Simulation summary

Mg₂V₂O₇ in C2/m, No. 12
functional: r2SCAN
unit cell volume (Z = 2): 264.9 Å³

BiSbP₂Te₆ in Cm, No. 8
functional: r2SCAN+D3(BJ)
unit cell volume: 617.8 Å³
number of atoms in the cell: 20

KInSn₂O₆ in P4/mmm, No. 123
functional: PBEsol
unit cell volume: 130.6 Å³
number of formula units Z: 1

BSF in P3m1, No. 156
functional: r2SCAN+D3(BJ)
unit cell volume (3 atoms): 40.47 Å³

LuSe₂ in C2/m, No. 12
functional: r2SCAN
unit cell volume (12 atoms): 322.6 Å³

Ba2HFCl2 in P-4m2
functional: PBEsol
unit cell volume: 133.6 Å³
number of formula units Z: 1

Tl2MnSnBr6 in R-3
functional: MS0
unit cell volume (hexagonal axes): 1004 Å³
number of atoms in the cell: 30

Dy₂IrGa₃ in P6₃/mmc, No. 194
functional: r2SCAN
unit cell volume (12 atoms): 220.8 Å³
volume per atom: 18.40 Å³